MgNiGa4 (Cmcm) was studied in r2SCAN, where its minimum Ni–Ga interatomic distance equals 2.38 angstrom, its first-neighbor distance r(Ga–Ga) equals 2.64 angstrom and its minimum Mg–Ni interatomic distance equals 2.74 angstrom. sternbergite (AgFe2S3) (Cmce) was studied in r2SCAN, where its minimum Fe–S interatomic distance equals 2.24 angstrom and its minimum Ag–S interatomic distance equals 2.51 angstrom. V6PtSn (Pm-3) was studied in r2SCAN, where its first-neighbor distance r(V–V) equals 2.36 angstrom, its minimum V–Pt interatomic distance equals 2.71 angstrom and its minimum V–Sn interatomic distance equals 2.75 angstrom. Within r2SCAN, La2Cu4AlSn3 (P-4m2) is found to have a minimum Cu–Sn interatomic distance of 2.58 angstrom, a minimum Cu–Al interatomic distance of 2.59 angstrom and a minimum La–Sn interatomic distance of 3.35 angstrom. TlHgVCl4 (P21/m) was studied in r2SCAN+U+rVV10, where its minimum V–Cl interatomic distance equals 2.22 angstrom and its minimum Tl–Hg interatomic distance equals 3.22 angstrom. Within r2SCAN, MgHfFe4 (F-43m) is found to have a first-neighbor distance r(Fe–Fe) of 2.45 angstrom, a minimum Hf–Fe interatomic distance of 2.90 angstrom and a minimum Mg–Fe interatomic distance of 2.90 angstrom. C12H14CoN4O4S2 (P-1) was studied in r2SCAN+rVV10, where its minimum O–H interatomic distance equals 0.97 angstrom, its minimum C–H interatomic distance equals 1.08 angstrom, its minimum C–N interatomic distance equals 1.18 angstrom, its minimum O–N interatomic distance equals 1.33 angstrom, its minimum C–S interatomic distance equals 1.62 angstrom and its minimum Co–N interatomic distance equals 2.00 angstrom. HfPdPtAu (I-4m2) was studied in r2SCAN, where its minimum Hf–Pd interatomic distance equals 2.86 angstrom, its minimum Hf–Pt interatomic distance equals 2.86 angstrom and its minimum Pd–Au interatomic distance equals 2.86 angstrom. KYSe2 (R-3m) was studied in r2SCAN+rVV10, where its minimum Y–Se interatomic distance equals 2.88 angstrom and its minimum K–Se interatomic distance equals 3.27 angstrom. Within r2SCAN, MnCoZnGa (I-42m) is found to have a minimum Co–Zn interatomic distance of 2.51 angstrom, a minimum Co–Ga interatomic distance of 2.52 angstrom and a minimum Mn–Ga interatomic distance of 2.52 angstrom. Within r2SCAN+U, NiFeNbO4F2 (Pm) is found to have a minimum Nb–O interatomic distance of 1.85 angstrom, a minimum Fe–O interatomic distance of 1.90 angstrom, a minimum Ni–F interatomic distance of 1.98 angstrom, a minimum Ni–O interatomic distance of 2.01 angstrom and a minimum Fe–F interatomic distance of 2.03 angstrom. Tl2HgCl3F (Immm) was studied in r2SCAN+rVV10, where its minimum Hg–F interatomic distance equals 2.25 angstrom, its minimum Hg–Cl interatomic distance equals 2.59 angstrom and its minimum Tl–Cl interatomic distance equals 3.09 angstrom. Cs2PdCrS4 (Fddd) was studied in r2SCAN+rVV10, where its minimum Cr–S interatomic distance equals 2.13 angstrom, its minimum Pd–S interatomic distance equals 2.37 angstrom and its minimum Cs–S interatomic distance equals 3.40 angstrom. CsCr2Cl6 (P-31m) was studied in r2SCAN+U+rVV10, where its minimum Cr–Cl interatomic distance equals 2.42 angstrom and its minimum Cs–Cl interatomic distance equals 3.42 angstrom. Sc4Mg5Pd2 (P2/m) was studied in r2SCAN, where its minimum Sc–Pd interatomic distance equals 2.68 angstrom, its minimum Mg–Pd interatomic distance equals 2.83 angstrom and its first-neighbor distance r(Mg–Mg) equals 2.91 angstrom. SrAl2Sb2 (R-3m) was studied in r2SCAN+rVV10, where its first-neighbor distance r(Al–Al) equals 2.54 angstrom, its minimum Al–Sb interatomic distance equals 2.73 angstrom and its minimum Sr–Sb interatomic distance equals 3.34 angstrom. Within r2SCAN, Ba4SrAg2 (P2_1/m) is found to have a minimum Sr–Ag interatomic distance of 3.21 angstrom and a minimum Ba–Ag interatomic distance of 3.25 angstrom. Ca3RhSn (Fmmm) was studied in r2SCAN, where its first-neighbor distance r(Sn–Sn) equals 2.80 angstrom and its minimum Ca–Rh interatomic distance equals 2.90 angstrom. Sr2Pt2Sn (C2/c) was studied in r2SCAN, where its first-neighbor distance r(Pt–Pt) equals 2.72 angstrom, its minimum Pt–Sn interatomic distance equals 2.73 angstrom and its minimum Sr–Pt interatomic distance equals 3.18 angstrom. Within r2SCAN, La4Ag3O4S4 (I-42m) is found to have a minimum La–O interatomic distance of 2.37 angstrom and a minimum Ag–S interatomic distance of 2.60 angstrom. Sc4PtZn3 (Pmmm) was studied in r2SCAN, where its minimum Sc–Pt interatomic distance equals 2.82 angstrom and its minimum Sc–Zn interatomic distance equals 2.84 angstrom. KHBr3 (P21/c) was studied in r2SCAN+rVV10, where its minimum H–Br interatomic distance equals 1.55 angstrom, its first-neighbor distance r(Br–Br) equals 2.87 angstrom and its minimum K–Br interatomic distance equals 3.24 angstrom. CeYbCuTe3 (Cmcm) was studied in r2SCAN+rVV10, where its minimum Cu–Te interatomic distance equals 2.62 angstrom, its minimum Ce–Te interatomic distance equals 3.15 angstrom and its minimum Yb–Te interatomic distance equals 3.18 angstrom. Within r2SCAN+U+rVV10, KCuMn2Br8 (P-3) is found to have a minimum Mn–Br interatomic distance of 2.44 angstrom, a minimum Cu–Br interatomic distance of 2.52 angstrom and a minimum K–Br interatomic distance of 3.63 angstrom.